First-principles data

Ta2NbP3 in R32, (10-10) surface, 6.6 Å film by HSE06 (remark: doubtful: it includes the strain energy of another functional's geometry) => surface energy 2.71 J m-2
CdCr2SeS3 in Imm2, (110) surface by r²SCAN => surface energy 0.70 J m-2
PbTi3O7 in P21/m, (100) surface by r²SCAN => surface energy 0.64 J m-2
rhombohedral perovskite AlBiO3 (01-12) surface by r2SCAN+rVV10 => surface energy 1.11 J m-2
rubidium nickel indium chloride (RbNiInCl6) in P312, (11-20) face, film thickness 9.5 Å by r2SCAN+rVV10 (remark: doubtful: it includes the strain energy of another functional's geometry) => surface energy 0.33 J m-2
ZrOs2 in P63/mmc, (11-20) surface by r²SCAN => surface energy 2.78 J m-2
tialite (aluminium titanate), (011) face by r²SCAN => surface energy 0.98 J m-2
MgCu2SiTe4 (103) surface in I-42m by r²SCAN => surface energy 0.42 J m-2
SrAg9Zn2 in I41/amd, (112) surface by GGA-PBEsol => surface energy 1.03 J m-2
tantalum(IV) sulfide (0001) surface in R-3m, top layer S, then Ta by r2SCAN+rVV10 => surface energy 0.19 J m-2
intermetallic Y5Mg4Al (101) surface in P4/mmm, top layer YMg, then YMg and YAl by r²SCAN => surface energy 1.14 J m-2
BaAgBi in P63/mmc, (10-10) surface, ending in Ag (out of AgBi) over Bi (out of AgBi) and 2 Ba by r2SCAN+rVV10 => surface energy 0.76 J m-2
tantalum hemicarbide (2-1-12) surface in P-31m by r²SCAN => surface energy 3.43 J m-2
C15 Ni2Sc (111) surface, spin-restricted by r²SCAN => surface energy 2.10 J m-2
yttrium rhodium aluminum germanide (Y2RhAl4Ge2) in I4/mmm, (001) face, film thickness 9.8 Å by PET-OMat-S (machine-learned potential) => surface energy 0.83 J m-2
Ir3ZrRhBi3O14 (010) surface in C2/m by r²SCAN => surface energy 1.23 J m-2
MgCdZn2P4 in P21, (100) surface by r²SCAN => surface energy 0.73 J m-2
zirconium zinc oxide (Zr6ZnO) in P-1, (1-12) face by r²SCAN => surface energy 1.61 J m-2
Mg4Ca2Sr5O5N4 (0001) surface in R3m by r²SCAN => surface energy 1.03 J m-2
yttrium magnesium scandium sulfide (YMgScS4) in Imma, (211) face by r²SCAN => surface energy 0.77 J m-2
palmierite-type Nb2Ba3O8 (01-12) surface by r²SCAN => surface energy 0.66 J m-2
tantalum nickel silicide (Ta3Ni2Si) in Fd-3m, (100) face, spin-restricted by r²SCAN => surface energy 2.86 J m-2
intermetallic ScNiCu (010) surface in Cmcm, spin-restricted by r²SCAN => surface energy 1.78 J m-2
intermetallic CaMgPb (100) surface in Pnma by r²SCAN => surface energy 0.72 J m-2
silver mercury oxide (Ag2HgO2) in P43212, (110) face by r²SCAN => surface energy 0.53 J m-2
intermetallic Mg6Ni (101) surface in P-1, spin-restricted by r²SCAN => surface energy 0.81 J m-2
intermetallic NbV4Mn5 (101) surface in P4/mmm, film thickness 5.6 Å by HSEsol (remark: doubtful: it includes the strain energy of another functional's geometry) => surface energy 3.98 J m-2
tungsten semicarbide (11-21) surface in P-31m, top layer half a plane of C, then 3 W by r²SCAN => surface energy 2.49 J m-2
sodium magnesium phosphide (NaMg4P3) in R-3m, (0001) face by r2SCAN+rVV10 (remark: may be polar) => surface energy 0.75 J m-2
intermetallic AgIn8 (100) surface in I4/mmm, film thickness 9.8 Å by HSE06 (remark: doubtful: it includes the strain energy of another functional's geometry) => surface energy 0.38 J m-2
intermetallic Ba2Pt5Au (001) surface in P2/m by r²SCAN => surface energy 0.80 J m-2
titanium germanide (TiGe) in Pnma, (001) face, top layer Ti, then Ge by r²SCAN => surface energy 1.33 J m-2